Computed values

formula & symmetry & method & result \\
\hline
InSbNAs & P3m1 & PBEsol & unit cell volume 89.15 Å³; number of formula units Z 1; volume per atom 22.29 Å³ \\
γ-InSe & R3m & PBE & unit cell volume (hexagonal axes) 403.3 Å³; number of formula units Z 6; volume per atom 33.61 Å³ \\
NaSnF5 & C2/c & r2SCAN & unit cell volume 434.3 Å³; number of atoms in the cell 28; volume per atom 15.51 Å³ \\
LaZrCu2Ga2 & P-6m2 & PET-MAD-S 1.6 (machine-learned potential) & unit cell volume (Z = 1) 116.5 Å³ \\
MoFe3Si2 & P4/mmm & MS-B86bl & unit cell volume 66.40 Å³; number of formula units Z 1; volume per atom 11.07 Å³ \\
Tl4HgPu3O12 & C2/m & r²SCAN+U & unit cell volume (40 atoms) 657.6 Å³ \\
Ag8MnGa7O8SeS7 & P1 & r2SCAN & unit cell volume (32 atoms) 595.8 Å³ \\
Mg4CuBi2Sb3 & Pm & PBE & unit cell volume 299.7 Å³; number of formula units Z 1; volume per atom 29.97 Å³ \\